DFT results

- orthorhombic Rb4Pt (Cmcm): r2SCAN+rVV10 volume 65.0 Å³ per atom
- orthorhombic Cd4OS3 (Pmn2_1), -1.5% uniaxial strain along [100]: r2SCAN volume 22.8 Å³ per atom
- orthorhombic LaPdAu2Zn2 (Cmmm): r2SCAN volume 19.2 Å³ per atom
- monoclinic CrMnP2 (P2_1/m): r2SCAN volume 14.4 Å³ per atom
- monoclinic Mn4GaGe (P2/m): r2SCAN volume 14.4 Å³ per atom
- C8H4ClNO2Te (P21/c): r2SCAN+rVV10 volume 12.4 Å³ per atom
- rhombohedral Sr6Ca2N4Se (R3m), -0.8% biaxial strain in the (0001) plane: PBEsol volume 25.7 Å³ per atom
- trigonal Gd2PCl2 (P-3m1): r2SCAN+rVV10 volume 25.4 Å³ per atom